When Nd3Te4 (space group I-43d) is calculated with r²SCAN+rVV10 (remark: metallic, and in good metals electrons carry most of the heat), the longitudinal sound speed is 3.49 km/s, the transverse sound speed is 1.64 km/s, the mean sound speed is 1.84 km/s, the Debye temperature is 175 K and the minimum lattice thermal conductivity is 0.38 W/(m K).